Task: estimate the DFT-PBEsol result for Sr2GaBiO6 (space group Fm-3m).
Answer: volume of the conventional unit cell (40 atoms) 524.2 Å³